V4Mn7NiGa4 (P-43m) by BEEF-vdW (remark: doubtful: it includes the strain energy of another functional's geometry) -> formation energy referenced to the Fm-3m phases of VMn2Ga and VNi2Ga -12.16 meV atom⁻¹